Simulation summary

amorphous Sc2O3, interstitial N, mean over sites
functional: HSE06
remark: this method missed its lab check; a learned potential made the glass
vertical trap level above the valence band edge for q = -3 → -2: 1.37 eV
E_c − E_vert(-3→-2): 4.10 eV

glassy O0.6667Ti0.3333, holes trapped by the film itself, mean over sites
functional: HSE06
remark: this method missed its lab check; a learned potential made the glass; only 1 of 6 sites gave a value
vertical trap level above the valence band edge for q = +2 → +1: 4.04 eV
E_c − E_vert(+2→+1): 0.23 eV

amorphous Si3N4, interstitial Cu, mean over sites
functional: HSE06
remark: this method missed its lab check in oxides; a learned potential made the glass; only 2 of 6 sites gave a value
vertical trap level above the valence band edge for q = +2 → +1: 1.41 eV
E_c − E_vert(+2→+1): 2.89 eV
vertical trap level above the valence band edge for q = +1 → +2: -0.49 eV
E_c − E_vert(+1→+2): 4.80 eV

glassy O0.6Al0.4, osmium atom occupying an aluminum site (Os_Al), mean over sites
functional: HSE06
remark: this method missed its lab check; a learned potential made the glass; often inside a band
vertical trap level above the valence band edge for q = +2 → +3: -0.83 eV
E_c − E_vert(+2→+3): 6.28 eV
vertical trap level above the valence band edge for q = 0 → -1: 5.53 eV
E_c − E_vert(0→-1): -0.06 eV

glassy O0.6667Hf0.3333, lithium atom occupying a hafnium site (Li_Hf), mean over sites
functional: HSE06
remark: this method missed its lab check; a learned potential made the glass; only 3 of 6 sites gave a value
vertical trap level above the valence band edge for q = -3 → -2: 0.40 eV
E_c − E_vert(-3→-2): 5.18 eV